First-principles data

Al6ZnY2 in C2/m by r2SCAN meta-GGA → cell volume V 342.9 Å³, number of atoms in the cell 18, volume per atom 19.05 Å³
In3TeS2 in C2/m by PBEsol+D3(BJ) → volume of the unit cell 678.3 Å³, number of atoms in the cell 24, volume per atom 28.26 Å³
ordered W1.5Mo0.5Co in Fmm2 by DFT (PBEsol) → volume of the unit cell (24 atoms) 330.1 Å³, volume per atom 13.75 Å³
Al3NP2 in P3m1 by DFT (PBE) → cell volume 103.1 Å³, number of formula units Z 1
GaInSSe in R3m by DFT-LDA → cell volume V (hexagonal axes, 24 atoms) 579.8 Å³, volume per atom 24.16 Å³
AuCa2 in Pnma by r2SCAN meta-GGA → unit cell volume (12 atoms) 343.6 Å³
Mo2V3Hf2 in C2/m by HSE06 hybrid DFT (remark: doubtful: this method may have relaxed the cell to another structure than the given one) → unit cell volume (14 atoms) 228.5 Å³
TiZrCa2O6 in P4/mmm by r2SCAN meta-GGA → cell volume 127.3 Å³, number of formula units Z 1
NaFe2O3 in Pc by r2SCAN+U → conventional cell volume (24 atoms) 254.2 Å³
Pt3PdSi8 in Pm-3m by r2SCAN meta-GGA → unit cell volume (12 atoms) 191.3 Å³
InB3Al2N6 in P3m1 by PET-OMAD-S (machine-learned potential) → unit cell volume 106.3 Å³, number of atoms in the cell 12, volume per atom 8.857 Å³
Ga4TeSeS2 in P3m1 by MACE-MPA-0+D3(BJ) (machine-learned potential) → volume of the unit cell 193.0 Å³, number of formula units Z 1
In2Ni3Mg in Cmmm by r2SCAN meta-GGA → conventional cell volume (12 atoms) 175.9 Å³
MoZrSe3Te in P3m1 by BEEF-vdW → volume of the conventional unit cell (6 atoms) 153.5 Å³
rocksalt VO by DFT-LDA → volume of the conventional unit cell (8 atoms) 68.48 Å³, volume per atom 8.559 Å³
SnAuYCa in F-43m by PET-MAD-S 1.6 (machine-learned potential) → unit-cell volume (16 atoms) 415.0 Å³
CuAu3 in P4/mmm by DFT (PBEsol) → conventional cell volume (4 atoms) 62.43 Å³, volume per atom 15.61 Å³
Cu4Ni in C2/m by WC → unit cell volume (Z = 2) 110.3 Å³
MnRhP in P-62m by r2SCAN meta-GGA → cell volume (Z = 3) 120.2 Å³
La4Si2Bi in I-42d by r2SCAN meta-GGA → unit cell volume 865.5 Å³, number of atoms in the cell 28
LaAlH6 in R-3 by r2SCAN meta-GGA → unit cell volume (hexagonal axes, Z = 3) 230.9 Å³
Ga6As3Sb2Bi in C2/m by r2SCAN meta-GGA → unit cell volume 520.9 Å³, number of formula units Z 2, volume per atom 21.70 Å³
Ba2NI in R-3m by SG4 → unit-cell volume (hexagonal axes, Z = 3) 364.9 Å³, volume per atom 30.41 Å³
Cu5Co in C2/m by EAM (force field) → unit-cell volume (Z = 2) 140.5 Å³, volume per atom 11.71 Å³